First-principles data

P4/mmm Ba₂Nb₅O₉ (001) on a Pm3̄m NdB₆ (111) substrate by r²SCAN+rVV10 -> work of separation per unit area 1.01 J m-2, minimum distance across the interface d_min 2.37 Å, ΔΦ (Ba₂Nb₅O₉ relative to NdB₆) -0.96 eV
interface between Re (0001) and Ni₂Si (210) by r²SCAN+rVV10 -> interface separation energy 4.53 J m-2, min(W_sep, 2γ_metal) 4.53 J m-2, wetting angle θ 66 degrees, interfacial spacing d 1.85 Å
Cmcm LaRh (001) on an I4₁/a SrZnF₄ (001) substrate by r²SCAN+rVV10 (remark: this method failed a lab check: work of separation) -> work of separation per unit area 1.29 J m-2
interface between CuPd (110) and ThO₂ (110) by r²SCAN+rVV10 (remark: this method failed a lab check: a work of adhesion's change between two substrates) -> interface separation energy 1.21 J m-2, min(W_sep, 2γ_metal) 1.21 J m-2, wetting angle θ 112 degrees
interface between Ag (111) and MoB (112) by r²SCAN+rVV10 -> interface separation energy 2.48 J m-2, min(W_sep, 2γ_metal) 2.48 J m-2, wetting angle θ 0 degrees, interfacial spacing d 2.02 Å
P42/mnm GeO2(100) on I41/a BaWO4(101) by r²SCAN+rVV10 -> work of separation per unit area 0.23 J m-2, minimum distance across the interface d_min 2.84 Å, interface dipole Δ 0.13 eV
I4/mcm CuAl2(110) on P-3m1 Ni2In3(01-11) by r²SCAN+rVV10 -> work of separation per unit area 1.96 J m-2, minimum distance across the interface d_min 2.35 Å, ΔΦ (CuAl₂ relative to Ni₂In₃) 0.25 eV
Pnnm CuSe₂ (010) on a R3̄m CaGa₂As₂ (101̄4) substrate by r²SCAN+rVV10 (remark: this method failed a lab check: work of separation) -> work of separation per unit area 0.74 J m-2
R3̄m CaCN₂ (011̄2) on a P4₂/mnm TiO₂ (110) substrate by r²SCAN+rVV10 -> work of separation per unit area 0.69 J m-2, minimum distance across the interface d_min 1.98 Å, interface dipole Δ -0.81 eV
Pm3̄m SrTiO₃ (110) on a P2₁2₁2₁ Ag₂GeO₃ (001) substrate by r²SCAN+rVV10 -> work of separation per unit area 1.34 J m-2, minimum distance across the interface d_min 2.03 Å, interface dipole Δ 0.242 eV
Imma Zn₂SnO₄ (010) [spinel (110)] on a F4̄3m ZnTe (110) substrate by r²SCAN+rVV10 -> work of separation per unit area 1.13 J m-2, minimum distance across the interface d_min 1.96 Å, interface dipole Δ -0.56 eV
P6₃/mmc Ho (0001) on a P6₃/mmc Ti (0001) substrate by r²SCAN+rVV10 -> work of separation per unit area 3.26 J m-2, minimum distance across the interface d_min 2.90 Å, ΔΦ (Ho relative to Ti) -1.26 eV
Pnna GeAsSe (001) on a R3̄m KPrO₂ (101̄4) substrate by r²SCAN+rVV10 -> work of separation per unit area 0.36 J m-2, minimum distance across the interface d_min 3.26 Å, interface dipole Δ 0.72 eV
P-3m1 Ta2C(01-11) on P31c Si3N4(10-10) by r²SCAN+rVV10 (remark: this method failed a lab check: work of separation) -> work of separation per unit area 3.11 J m-2
F4̄3m CdS (110) on a Pm3̄m Ca₃SnO (110) substrate by r²SCAN+rVV10 -> work of separation per unit area 1.29 J m-2, minimum distance across the interface d_min 2.57 Å, interface dipole Δ 2.31 eV
P6/mmm YSi₂ (112̄0) on a Pmn2₁ Cu₃AsS₄ (010) substrate by r²SCAN+rVV10 (remark: this method failed a lab check: work of separation) -> work of separation per unit area 1.52 J m-2
Pm3̄n W (100) on a Fm3̄m Ni (100) substrate by r²SCAN+rVV10 -> work of separation per unit area 6.09 J m-2, minimum distance across the interface d_min 2.39 Å, ΔΦ (W relative to Ni) 0.199 eV
Pbcm TlF (100) on a P6₃mc GaN (112̄0) substrate by r²SCAN+rVV10 -> work of separation per unit area 0.50 J m-2, minimum distance across the interface d_min 3.01 Å, interface dipole Δ -1.11 eV
I4/mmm TiAl₃ (112) on a C2/m Al₂O₃ (100) substrate by r²SCAN+rVV10 (remark: this method failed a lab check: work of separation) -> work of separation per unit area 0.545 J m-2
P-3m1 TiTe2(0001) on P63/mmc Cd(0001) by r²SCAN+rVV10 -> work of separation per unit area 0.644 J m-2, minimum distance across the interface d_min 3.05 Å, ΔΦ (TiTe₂ relative to Cd) 1.34 eV
Pm3̄m SrTiO₃ (110) on a F4̄3m SiGe (110) substrate by r²SCAN+rVV10 -> work of separation per unit area 1.80 J m-2, minimum distance across the interface d_min 1.71 Å, interface dipole Δ -1.23 eV
Li(110) on TiAl-ended Ti3AlC(001) (antiperovskite structure) by r²SCAN+rVV10 -> interface separation energy 1.76 J m-2, min(W_sep, 2γ_metal) 1.10 J m-2, wetting angle θ 0 degrees, interfacial spacing d 2.18 Å
Im3̄m Na (100) on a Pm3̄m NdHg (110) substrate, lattice match 2 by r²SCAN+rVV10 -> work of separation per unit area 0.772 J m-2, minimum distance across the interface d_min 3.01 Å, ΔΦ (Na relative to NdHg) -0.778 eV
K(110) on Si-ended La2SiO5(010) (X1 oxyorthosilicate structure) by r²SCAN+rVV10 (remark: this method failed a lab check: a work of adhesion's change between two substrates) -> interface separation energy 0.530 J m-2, min(W_sep, 2γ_metal) 0.265 J m-2, wetting angle θ 0 degrees
P4/mmm MnGa(001) on Cmcm SnSe(010) by r²SCAN+rVV10 (remark: this method failed a lab check: work of separation) -> work of separation per unit area 1.76 J m-2
I41/amd LuVO4(100) on I41/amd YVO4(100) by r²SCAN+rVV10 -> work of separation per unit area 1.68 J m-2, minimum distance across the interface d_min 2.22 Å, interface dipole Δ 0.143 eV
P6/mmm ScB₂ (101̄1) on a Pnma GeSe (100) substrate by r²SCAN+rVV10 (remark: this method failed a lab check: work of separation) -> work of separation per unit area 1.55 J m-2
interface between Ga (010) and LiNbO₃ (112̄0) by r²SCAN+rVV10 (remark: this method failed a lab check: a work of adhesion's change between two substrates) -> interface separation energy 0.77 J m-2, min(W_sep, 2γ_metal) 0.77 J m-2, wetting angle θ 114 degrees
P3̄1c Ti₃O (0001) on a F4̄3m BN (111)B substrate by r²SCAN+rVV10 (remark: this method failed a lab check: work of separation) -> work of separation per unit area 4.56 J m-2
Cmcm LaRh (010) on a Pmmn Cu₃Sn (001) substrate by r²SCAN+rVV10 -> work of separation per unit area 2.28 J m-2, minimum distance across the interface d_min 2.68 Å, ΔΦ (LaRh relative to Cu₃Sn) -1.77 eV
Pnma La2TiO5(001) on F-43m SiC(110) by r²SCAN+rVV10 -> work of separation per unit area 2.20 J m-2, minimum distance across the interface d_min 1.64 Å, interface dipole Δ -2.75 eV
Fm3̄m Pt (111) on a P3₁21 AlAsO₄ (0001) substrate by r²SCAN+rVV10 (remark: this method failed a lab check: work of separation) -> work of separation per unit area 0.84 J m-2